Calculated properties

Task: estimate the r²SCAN+rVV10 with HSE06 band edges result for Co on the Cd site in CdBeTe2 (I-42d, tetragonal) (at the allowed chemical potentials that minimize its formation energy).
Answer: formation energy with Fermi level at valence band top (charge 0) 0.46 eV, formation energy with Fermi level at valence band top (charge -1) 1.96 eV and formation energy with Fermi level at valence band top (charge -2) 5.31 eV

Q: What does r²SCAN+rVV10 with HSE06 band edges give for Nb on the W site in ordered W0.5Mo0.5Se2 (P-6m2, hexagonal) (at the allowed chemical potentials that minimize its formation energy)?
A: The formation energy with Fermi level at valence band top (charge 0) is 0.39 eV and the formation energy with Fermi level at valence band top (charge -1) is 0.48 eV.

Q: What does r²SCAN+rVV10 with HSE06 band edges give for a Sn-on-Sb antisite defect in chalcopyrite MgSnSb2 (at the allowed chemical potentials that minimize its formation energy)?
A: The formation energy with Fermi level at valence band top (charge +1) is 1.29 eV, the formation energy with Fermi level at valence band top (charge 0) is 1.05 eV and the formation energy with Fermi level at valence band top (charge -1) is 1.44 eV.

Q: What does r²SCAN+rVV10 with HSE06 band edges give for a missing Sr atom in Sr2ZnP2 (Cmc2_1, orthorhombic) (Wyckoff position 4a at (0, 0.03, 0), chemical potentials most favourable to the defect)?
A: The formation energy with Fermi level at valence band top (charge +4) is 2.42 eV, the formation energy with Fermi level at valence band top (charge +3) is 2.46 eV, the formation energy with Fermi level at valence band top (charge +2) is 2.31 eV, the formation energy with Fermi level at valence band top (charge +1) is 2.93 eV, the formation energy with Fermi level at valence band top (charge 0) is 3.07 eV and the formation energy with Fermi level at valence band top (charge -2) is 3.32 eV.

Task: estimate the r²SCAN with HSE06 band edges result for S vacancy in Cd3BeS4 (P-43m) (in the growth that favours it most).
Answer: formation energy with Fermi level at valence band top (charge +2) -1.50 eV, formation energy with Fermi level at valence band top (charge +1) 0.04 eV, formation energy with Fermi level at valence band top (charge 0) 0.73 eV, formation energy with Fermi level at valence band top (charge -1) 4.17 eV and formation energy with Fermi level at valence band top (charge -2) 7.20 eV

Task: estimate the r²SCAN+rVV10 with HSE06 band edges result for the H interstitial in BaMgBiF (P4/nmm, tetragonal) (at the allowed chemical potentials that minimize its formation energy) (remark: further charges may be stable).
Answer: formation energy with Fermi level at valence band top (charge +1) 1.40 eV and formation energy with Fermi level at valence band top (charge -1) 2.22 eV

Task: estimate the r²SCAN+rVV10 with HSE06 band edges result for a Mg-on-Al antisite defect in YMgAlSe4 (Imma, orthorhombic) (at the allowed chemical potentials that minimize its formation energy).
Answer: formation energy with Fermi level at valence band top (charge +3) 1.14 eV, formation energy with Fermi level at valence band top (charge +2) 1.02 eV, formation energy with Fermi level at valence band top (charge 0) 1.03 eV and formation energy with Fermi level at valence band top (charge -1) 1.08 eV

Task: estimate the r²SCAN with HSE06 band edges result for P on the C site in CaB2C2 (I4/mcm, tetragonal) (at the allowed chemical potentials that minimize its formation energy).
Answer: formation energy with Fermi level at valence band top (charge +1) 1.61 eV and formation energy with Fermi level at valence band top (charge 0) 2.58 eV

Q: What does r²SCAN+rVV10 with HSE06 band edges give for a missing Se atom in Sb4As2Se3 (C2/m, monoclinic) (Wyckoff position 4i (0.19, 0, 0.81), at the chemical potential limit that most favours the defect) (remark: further charges may be stable)?
A: The formation energy with Fermi level at valence band top (charge +2) is 0.96 eV and the formation energy with Fermi level at valence band top (charge 0) is 0.78 eV.

Q: What does r²SCAN with HSE06 band edges give for F on the O site in orthorhombic ZnTa2O6 (8d site (0.22, 0.46, 0.57), growth conditions most favorable to the defect)?
A: The formation energy with Fermi level at valence band top (charge +1) is -3.35 eV and the formation energy with Fermi level at valence band top (charge 0) is 1.28 eV.

Task: estimate the r²SCAN+rVV10 with HSE06 band edges result for a missing S atom in rhombohedral WS2 (Wyckoff position 3a at (0, 0, 0.42), chemical potentials most favourable to the defect).
Answer: formation energy with Fermi level at valence band top (charge 0) 1.86 eV, formation energy with Fermi level at valence band top (charge -1) 2.92 eV and formation energy with Fermi level at valence band top (charge -2) 4.54 eV

Q: What does r²SCAN with HSE06 band edges give for N on the O site in tuite (Ca3(PO4)2) (Wyckoff position 18h (0.16, 0.84, 0.57), at the chemical potential limit most favourable to the defect) (remark: further charges may be stable)?
A: The formation energy with Fermi level at valence band top (charge +3) is -1.87 eV, the formation energy with Fermi level at valence band top (charge +2) is -0.68 eV, the formation energy with Fermi level at valence band top (charge 0) is 2.26 eV and the formation energy with Fermi level at valence band top (charge -1) is 4.86 eV.

Q: What does r²SCAN with HSE06 band edges give for the H interstitial in In2Si2O7 (C2/m, monoclinic) (at the allowed chemical potentials that minimize its formation energy)?
A: The formation energy with Fermi level at valence band top (charge +1) is -2.17 eV and the formation energy with Fermi level at valence band top (charge -1) is 6.93 eV.

Task: estimate the r²SCAN+rVV10 with HSE06 band edges result for Li on the Ca site in Ca5Sn2As6 (Pbam, orthorhombic) (at (0.12, 0.24, 0), Wyckoff 4g, synthesis conditions most conducive to this defect).
Answer: formation energy with Fermi level at valence band top (charge 0) 0.61 eV and formation energy with Fermi level at valence band top (charge -1) 0.63 eV

Task: estimate the r²SCAN with HSE06 band edges result for a missing Se atom in ordered ZnTe0.125Se0.875 (F-43m, cubic) (at (0.5, 0.25, 0.25), Wyckoff 24g, synthesis conditions most conducive to this defect) (remark: further charges may be stable).
Answer: formation energy with Fermi level at valence band top (charge +2) -0.25 eV, formation energy with Fermi level at valence band top (charge +1) 1.29 eV and formation energy with Fermi level at valence band top (charge 0) 1.92 eV

Task: estimate the r²SCAN with HSE06 band edges result for F on the O site in KBaYSi2O7 (P2_1/c, monoclinic) (lattice site 4e (0.26, 0.54, 0.63), growth environment where the defect forms most readily).
Answer: formation energy with Fermi level at valence band top (charge +1) -3.02 eV, formation energy with Fermi level at valence band top (charge 0) 2.48 eV and formation energy with Fermi level at valence band top (charge -1) 7.51 eV

Task: estimate the r²SCAN with HSE06 band edges result for a Si-on-Be antisite defect in chalcopyrite BeSiN2 (at the allowed chemical potentials that minimize its formation energy) (remark: further charges may be stable).
Answer: formation energy with Fermi level at valence band top (charge +2) -5.21 eV and formation energy with Fermi level at valence band top (charge 0) 3.89 eV

Q: What does r²SCAN with HSE06 band edges give for Li on the Sr site in SrZn2(AsO4)2 (P2_1/c, monoclinic) (at the allowed chemical potentials that minimize its formation energy)?
A: The formation energy with Fermi level at valence band top (charge +1) is 2.12 eV, the formation energy with Fermi level at valence band top (charge 0) is 2.49 eV and the formation energy with Fermi level at valence band top (charge -1) is 4.04 eV.

Q: What does r²SCAN with HSE06 band edges give for Sn on the As site in FeAs4 (C222_1, orthorhombic) (8c site at fractional coordinates (0.18, 0.19, 0.62), growth optimized for forming this defect)?
A: The formation energy with Fermi level at valence band top (charge 0) is 1.74 eV and the formation energy with Fermi level at valence band top (charge -1) is 1.76 eV.

Task: estimate the r²SCAN with HSE06 band edges result for Si on As's site in Hf2RhIrAs2 (Pm) (site 1b at 0.62 0.5 0.38, in the growth that favours it most).
Answer: formation energy with Fermi level at valence band top (charge 0) 0.82 eV and formation energy with Fermi level at valence band top (charge -1) 0.83 eV

Q: What does r²SCAN with HSE06 band edges give for a missing Sn atom in HfSnO4 (Cmmm, orthorhombic) (at the allowed chemical potentials that minimize its formation energy)?
A: The formation energy with Fermi level at valence band top (charge -3) is 12.69 eV and the formation energy with Fermi level at valence band top (charge -4) is 14.54 eV.

Q: What does r²SCAN with HSE06 band edges give for a missing O atom in CaFe2O4-type MgAl2O4 (4c site at fractional coordinates (0.09, 0.25, 0.57), growth optimized for forming this defect) (remark: further charges may be stable)?
A: The formation energy with Fermi level at valence band top (charge +2) is -6.92 eV, the formation energy with Fermi level at valence band top (charge +1) is -2.68 eV and the formation energy with Fermi level at valence band top (charge 0) is 1.79 eV.

Q: What does r²SCAN with HSE06 band edges give for La on Rh's site in LaRhO3 (Pnma) (in the growth that favours it most)?
A: The formation energy with Fermi level at valence band top (charge +1) is 1.88 eV and the formation energy with Fermi level at valence band top (charge 0) is 2.16 eV.

Q: What does r²SCAN with HSE06 band edges give for Ti on the Ta site in Sr3Ta6Si4O26 (P-62m, hexagonal) (at the allowed chemical potentials that minimize its formation energy)?
A: The formation energy with Fermi level at valence band top (charge +2) is -0.48 eV, the formation energy with Fermi level at valence band top (charge 0) is 1.58 eV, the formation energy with Fermi level at valence band top (charge -1) is 2.88 eV and the formation energy with Fermi level at valence band top (charge -2) is 7.60 eV.